Simulation summary

KMn4As3 (P4/mmm)
functional: r2SCAN meta-GGA
magnetic moment per atom: 2.18 μB per atom

hcp Ni (P63/mmc), (11-20) surface, 3.7 Å film
functional: DFT-LDA
magnetic moment per atom: 0.69 μB per atom

Mo7B2 (P-4m2)
functional: r2SCAN meta-GGA
magnetic moment per atom: 0.00 μB per atom

Gd2BiO2 (I4/mmm), -1% biaxial strain in the (001) plane
functional: BLYP+U
magnetic moment per atom: 2.80 μB per atom